Q: What does r²SCAN+rVV10 give for Fm-3m NiSi2(110) on Pnma Ir2Si(010)?
A: The separation work is 3.72 J/m², the minimum distance across the interface d_min is 2.34 angstrom and the contact potential is -0.522 eV.

Q: What does r²SCAN with HSE06 band edges give for Sn on the In site (Sn_{In}) in Sr2InTaO6 [C2/m] (at the chemical potential limit most favorable to the defect)?
A: The defect formation energy at mid-gap is -0.65 eV.

Task: estimate the r²SCAN+rVV10 result for ordered Rb0.75K0.25Br [Cmmm].
Answer: Vzz at the K nucleus 0.156 ×10²¹ V/m², (Vxx − Vyy)/Vzz at the K site 0.77, unsigned quadrupole coupling constant (QCC) of K 0.228 MHz and highest-frequency K NQR line 0.125 MHz

Task: estimate the r²SCAN with hybrid band edges result for a-Ba0.7Zr0.3O1.3/GaN (remark: a learned potential made the glass; this method failed a lab check: barrier for electrons).
Answer: conduction band offset Ec(Ba0.7Zr0.3O1.3) − Ec(GaN) 1.303 eV

Q: What does r²SCAN with HSE06 band edges give for Cd on Ag's site in AgSO3F [P21] (site 2a at 0.21 0.53 0.22)?
A: The (-1/+1) thermodynamic transition level above the valence band edge is 3.34 eV and the (-1/+1) thermodynamic transition level below the conduction band edge is 1.05 eV.

Q: What does r2SCAN meta-GGA give for Cm5PS4 [R-3m]?
A: The size of the spin moment μS per curium atom with spin-orbit interaction included is 6.52 μB.

Q: What does r2SCAN meta-GGA give for BaMg4Ga [Pmma]?
A: The free-carrier plasma frequency is 2.87 eV, the Fermi velocity vF (rms) is 4.78 ×10⁵ m/s, the resistivity–mean free path product (ρλ) is 31.7 ×10⁻¹⁶ Ω m², the min. plasma freq. is 2.18 eV, the max. plasma freq. is 3.19 eV and the resistivity–mean free path product along the best axis is 24.8 ×10⁻¹⁶ Ω m².

Q: What does r2SCAN meta-GGA give for Sc2Cu2In [P42/mnm]?
A: The mean Bader effective charge QB of Sc is 1.52 e, the mean Bader effective charge QB of Cu is -1.19 e and the mean Bader effective charge QB of In is -0.67 e.

Q: What does r²SCAN+rVV10 with HSE06 band edges give for P21/c Ba3As14(010) on I-42d CuInSe2(110)?
A: The valence band offset Ev(Ba3As14) − Ev(CuInSe2) is -0.805 eV and the conduction band offset Ec(Ba3As14) − Ec(CuInSe2) is 0.212 eV.

Q: What does r2SCAN meta-GGA give for La2Cu4AlGe3 [P-4m2]?
A: The stiffness coefficient c11 is 179 GPa, the stiffness coefficient c12 is 44.3 GPa, the stiffness coefficient c13 is 77.5 GPa, the stiffness coefficient c33 is 146 GPa, the stiffness coefficient c44 is 72.7 GPa and the stiffness coefficient c66 is 53.7 GPa.

Task: estimate the r2SCAN meta-GGA result for SrCu2Ga [R-3m].
Answer: bare Drude plasma energy 5.87 eV, unscreened plasma energy (minimum over polarisation directions) 2.47 eV, lowest volume plasmon energy Ep 3.21 eV, photon-energy span of the clear window above the plasmon 0.00 eV, −ε′/ε″ (633 nm) 1.5 and percentage of solar radiation absorbed by an opaque slab 33 %

Task: estimate the r²SCAN+rVV10 with HSE06 band edges result for the hexagonal GaN(10-10)/rhombohedral AlF3(01-12) interface.
Answer: valence band offset Ev(GaN) − Ev(AlF3) 5.26 eV and conduction band offset Ec(GaN) − Ec(AlF3) -2.29 eV

Task: estimate the GAM result for Ag12Sn3Sb [Fmm2].
Answer: average DOS within approximately ±0.4 eV of the Fermi level 0.254 states/eV per atom

Task: estimate the HSE06 hybrid DFT result for ordered Cu2HgSiS2Te0.5Se1.5 [P1].
Answer: crystal density 5.765 g/cm3, avg. NN distance rNN 2.296 angstrom, a 6.692 angstrom, b-axis length 6.757 angstrom, unit cell dimension c 8.030 angstrom and average bond length from Se to its 4 closest atoms 2.480 angstrom

Task: estimate the r2SCAN meta-GGA result for Pd5AuIn4 [P4/mmm].
Answer: Fermi-level density of states g(EF) in the presence of SOC 0.32 per eV per atom

Task: estimate the r2SCAN meta-GGA result for FeBe3 [Pm-3m].
Answer: calculated Eg 0.00 eV

Task: estimate the r2SCAN meta-GGA result for Ti3AlC4 (1 1 0) [Pm-3m] (terminated by half a plane of Ti2C2, with TiAlC2 beneath).
Answer: surface energy per unit area 2.37 J/m²

Task: estimate the r²SCAN+U result for CsFeGaF6 [Imma].
Answer: electron effective mass along [010] 0.50 m_0, electron effective mass me* along the c direction 0.52 m_0 and effective electron mass in the a direction 0.56 m_0

Task: estimate the r²SCAN+U result for Ca2NiF6 [P42/mnm].
Answer: Weiss temperature θW -0.43 K

Task: estimate the r2SCAN meta-GGA result for ZrAuZn4 [P6/mmm] (biaxial ε∥ = -0.8%, (11-20) plane).
Answer: (11-20) out-of-plane strain 0.579 %

Q: What does HSE06+D3 give for In2Ga4Te5Se [Cm] (biaxial ε∥ = +1.5%, (010) plane)?
A: The calculated Eg is 1.59 eV.

Task: estimate the HSE06 hybrid DFT result for NaMg2GaTe4 [C2/m].
Answer: calculated Eg^dir 2.08 eV and calculated energy gap including spin-orbit interaction 1.82 eV

Q: What does LDA (VWN) give for Te2Se [P63mc]?
A: The calculated smallest direct gap is 0.486 eV.

Task: estimate the r2SCAN meta-GGA result for La3Ag2In4 [C2/m].
Answer: first-neighbor distance r(Ag–In) 2.84 angstrom, first-neighbor distance r(La–In) 3.28 angstrom and first-neighbor distance r(La–Ag) 3.33 angstrom